Simulation summary

Within r²SCAN, LiCa$_{3}$RuO$_{6}$ (#167) is found to have a unit cell volume (hexagonal axes) of 786.7 Å³, a number of formula units Z of 6 and a volume per atom of 11.92 Å³.
Within r2SCAN+D3(BJ), BeZn$_{3}$SeTe$_{3}$ (#25) is found to have a cell volume (8 atoms) of 200.1 Å³.
W$_{2}$Mn$_{4}$GeSi (#123) was studied in r²SCAN, where its unit cell volume equals 98.11 Å³ and its number of atoms in the cell equals 8.
Ti$_{5}$Si$_{3}$O (#193) was studied in r²SCAN, where its unit cell volume equals 243.4 Å³ and its number of atoms in the cell equals 18.